* cubic CuFe3Ti4O12 (Im-3, #204): r2SCAN+U volume of the unit cell 412.4 Å³, number of formula units Z 2